DFT results

DFT (PBEsol) predicts that Rh4Cr [I4/mmm, no. 139] has a unit cell volume (10 atoms) of 130.8 Å³.
EAM (force field) predicts that Au2Pt [P-3m1, no. 164] has a cell volume V of 49.18 Å³ and a number of atoms in the cell of 3.